First-principles data

r²SCAN+rVV10 predicts that the (11-1) surface of K5In(CN2)3 in P1 (remark: may be polar) has a specific surface energy of 0.43 J/m².

r²SCAN predicts that a (001) slab of Nb2RuPdSn2 in I-42d (terminated by RuPd over Nb2Sn2, from the bulk band edges) has a surface electron affinity of 3.57 eV.

r²SCAN predicts that ScGaO3 in P6_3/mmc has a V/N of 11.0 A^3/atom.

HSE06+D3 gives Sn12TeS23 in R3 a calculated band gap with SOC of 1.85 eV, a theoretical density of 4.74 g/cc and a signed distance to the hull of all other phases (positive above) of 11 meV atom⁻¹.

HSE06 with spin–orbit coupling gives CB electrons in La3AsS6 in Cmc2_1 an absolute Seebeck coefficient S(T = 900 K) at doping level N = 1e+18 cm⁻³ of -729 μV K⁻¹, an absolute Seebeck coefficient S(T = 900 K) at doping level N = 1e+19 cm⁻³ of -530 μV K⁻¹, an absolute Seebeck coefficient S(T = 900 K) at doping level N = 1e+20 cm⁻³ of -332 μV K⁻¹ and an absolute Seebeck coefficient S(T = 900 K) at doping level N = 1e+21 cm⁻³ of -137 μV K⁻¹.

PBEsol+U predicts that CaRhF6 in R-3 has a largest ω_LO among the polar modes of 657 cm-1.

r²SCAN gives Zr2Cr3Si in Cmcm a K_0 of 105 GPa.

PBEsol+DMFT at 600 K gives Ti4MoN4 in I4/m a proportion of states on the magnetic ions at the poorer edge of the DMFT band gap, defined as 0 if the gap is absent or set by a broad band of 0.00 %.

r²SCAN gives V4Pd5 in I4/mmm a shear modulus of elasticity of 68 GPa and an E-modulus of 179 GPa.

r²SCAN with HSE06 band edges gives Sn replacing Bi (Sn_Bi) in BiMgVO5 in P2_1/c (in the growth that favours it most) (remark: further charges may be stable) a defect formation energy with E_F halfway between the VBM and CBM of 1.24 eV.

HSE06 predicts that InZn2Sn in Fm-3m has a calculated electronic band gap of 0.00 eV.

r²SCAN+rVV10 predicts that V13S27 in P21 has a theoretical density of 3.39 g/cc, a signed distance to the hull of all other phases (positive above) of 37 meV atom⁻¹, an energy of cohesion of 4.68 eV/atom and a total density of states (TDOS) at E_F of 0.18 per eV per atom.

r²SCAN gives Al5Ge in Cmmm a CIE 1976 lightness of 96, a CIELAB a* of 0.00, a CIELAB b* (+ yellow, − blue) of -1 and a C* (CIELAB color) of 1.

HSE06 gives TaNi6Cd in P4/mmm a lowest optical-branch frequency at the BZ center (negative for an imaginary mode) of 105.6 cm-1.

LDA predicts that Y2CuAl in Fm-3m has a N(E) within ~0.2 eV of E_F of 0.952 states/eV per atom, an average Fermi velocity of 2.336 10⁵ m/s, a Voigt–Reuss–Hill shear modulus of 31.57 GPa, a Young's modulus E in the Hill approximation of 83.12 GPa, an elastic stiffness coefficient c11 of 100.9 GPa and an elastic stiffness coefficient c12 of 62.88 GPa.

r²SCAN+rVV10 predicts that K4Pu3HfTe8 in R-3m has a net magnetization of 0.33 T and a spin polarization at the Fermi level of 100 %.